| compound | theory | d_min (film–substrate) [angstrom] | interfacial dipole shift [eV] |
|---|---|---|---|
| C2/m NbTe2(10-1) on I-42d AgAlTe2(110) | r2SCAN+rVV10 | 3.56 | 0.252 |
| triclinic HfZrO₄(001) [baddeleyite (001)] covered by tetragonal NbGa₃(112) | r2SCAN+rVV10 | 2.10 | -0.04 |
| tetragonal Cu₂CdSnTe₄(001) covered by tetragonal MoB(001) | r2SCAN+rVV10 | 2.07 | -0.13 |
| Fm-3m Cu(110) on R3c BaB2O4(11-20) | r2SCAN+rVV10 | 1.97 | 2.35 |